formula & space group & theory & result \\
\hline
Ca3CuRhO6 & C2/c, #15 & PBEsol+U & frequency of the strongest IR mode 527 cm^-1; intensity of the strongest IR band 1603 km/mol; total intensity of the IR-active modes 8192 km/mol; highest polar LO phonon frequency 639 cm^-1 \\
Nb4CoNi & I422, #97 & r2SCAN meta-GGA & interband part of Im ε(ω) at a photon energy of 3 eV 20; interband part of Im ε(ω) at a photon energy of 5 eV 12 \\
SrRuO4 & I41/amd, #141 & r2SCAN meta-GGA & ∂Eg/∂p -10.6 meV/GPa; calculated derivative of the band gap with respect to ln V 0.68 eV; calculated logarithmic volume derivative of the minimum direct bandgap 0.07 eV; fractional change in magnetic moment per fractional change in volume 0.07; bulk modulus 63.9 GPa \\
EuBi2O6 & P-31m, #162 & HSE06 hybrid DFT & calculated bandgap energy 0.00 eV \\